Compound	Symmetry	Theory	Remark	Result
BiFeAl2O6	R3	DFT-PBE	not the ground state	cell volume (hexagonal axes) 315.8 Å³; number of formula units Z 3; volume per atom 10.53 Å³
Co6NbTi	P4/mmm	MACE-MPA-0 (machine-learned potential)	-	unit cell volume (Z = 1) 95.40 Å³; volume per atom 11.92 Å³
AsRhZr	F-43m	MS2	-	unit cell volume 221.7 Å³; number of atoms in the cell 12
BaCoFeP2	I-4m2	MACE-MPA-0 (machine-learned potential)	-	unit cell volume 180.7 Å³; number of formula units Z 2